1. Ta2Nb3B6 [Cmmm]: r²SCAN avg. Bader charge (Ta) 1.15 e, avg. Bader charge (Nb) 1.20 e, avg. Bader charge (B) -0.99 e
2. Ca3 Cl10 Rb4 [I4/mmm]: r2SCAN+rVV10 avg. Bader charge (Rb) 0.89 e, avg. Bader charge (Ca) 1.58 e, avg. Bader charge (Cl) -0.83 e